Se on Cl's site in C11H16Cl3N5Pd in P-1 (site 2i at 0.05 0.89 0.79, in equilibrium with the phases into which the crystal would decompose) was studied in r2SCAN+rVV10 with HSE06 band edges, where its formation energy with Fermi level in mid gap equals 0.66 eV.
Within DFT-r2SCAN, orthorhombic intermetallic CaNi5In7 in #44 is found to have a formation energy of -0.20 eV per atom.